{"compound": "monoclinic NaAgH2S2", "space_group": "#6", "method": "GGA-PBEsol", "conventional cell volume [Å³]": 103.0, "number of atoms in the cell": 6}
{"compound": "tetragonal GeSb2Te4", "space_group": "#119", "method": "GGA-PBE", "conventional cell volume (Z = 2) [Å³]": 450.5, "volume per atom [Å³]": 32.18}